Computed values

Within r²SCAN, YNi2C2 (Pm) is found to have a conventional cell volume of 119.3 Å³, a number of formula units Z of 2 and a volume per atom of 11.93 Å³. CaNi2Si2 (I4/mmm) was studied in SCAN, where its conventional cell volume (10 atoms) equals 149.7 Å³ and its volume per atom equals 14.97 Å³. Within r²SCAN, SrMgCu (P4/nmm) is found to have a conventional cell volume of 158.1 Å³ and a number of atoms in the cell of 6. Within r²SCAN, YNi3Au2 (P6/mmm) is found to have a unit cell volume (Z = 1) of 95.74 Å³. Sc3Ti5P8 (R-3m) was studied in PBEsol, where its cell volume V (hexagonal axes) equals 770.9 Å³ and its number of formula units Z equals 3. Within r²SCAN+D3(BJ), WSSe (P3m1) is found to have a unit cell volume (Z = 3) of 173.1 Å³. MnCoGe (Pnma) was studied in PBEsol, where its unit cell volume equals 148.1 Å³ and its number of atoms in the cell equals 12. HfSn2GeO8 (Cm) was studied in PBE, where its cell volume (Z = 2) equals 321.1 Å³.